Within PBEsol, AgSiP in #160 is found to have a unit-cell volume (hexagonal axes, 9 atoms) of 181.0 Å³ and a volume per atom of 20.11 Å³.
ZrNb3O8 in #65 was studied in LDA, where its unit cell volume (Z = 2) equals 281.3 Å³.
Within r2SCAN, Cu3Al4 in #12 is found to have a volume of the unit cell (14 atoms) of 191.5 Å³ and a volume per atom of 13.68 Å³.
BaSc4Ru3Ge in P4/nmm was studied in r2SCAN, where its unit cell volume equals 368.3 Å³, its number of formula units Z equals 2 and its volume per atom equals 20.46 Å³.
Within r2SCAN+rVV10, Sr6PtBi2 in #189 is found to have a cell volume V of 323.1 Å³ and a number of atoms in the cell of 9.
Within PBEsol, InAl2BSb4 in #160 is found to have a unit cell volume (hexagonal axes, Z = 3) of 662.8 Å³ and a volume per atom of 27.62 Å³.
β-quartz GeO2 was studied in PBEsol, where its cell volume equals 148.0 Å³ and its number of formula units Z equals 3.
Within r2SCAN, La4SnSbTe2 in P2/m is found to have a cell volume of 281.6 Å³ and a number of formula units Z of 1.
B2AsN in P-4m2 was studied in GFN1-xTB (tight binding), where its unit cell volume equals 38.25 Å³ and its number of atoms in the cell equals 4.
Within r2SCAN, W4GaGeC2 in #187 is found to have a unit cell volume of 106.4 Å³, a number of atoms in the cell of 8 and a volume per atom of 13.30 Å³.
ScHfIn in #129 was studied in r2SCAN, where its unit-cell volume (Z = 2) equals 141.4 Å³.
VMnIn2 in #127 was studied in r2SCAN, where its conventional cell volume equals 296.8 Å³, its number of formula units Z equals 4 and its volume per atom equals 18.55 Å³.